SmCo3B2 (P6/mmm, #191) by GGA-PBEsol (remark: 4f moments left out) → net moment 0.00 μB/formula unit
PbBi$_2$Se$_4$ (R$\bar{3}$m, No. 166) by rev-vdW-DF2 → net moment 0.00 μB/formula unit
In$_2$ZrSe$_3$ (P2$_1$/m, No. 11) by r²SCAN → net moment 0.00 μB/formula unit
Fe$_7$Ge (I4/mmm, No. 139) by r²SCAN → net moment 18.60 μB/formula unit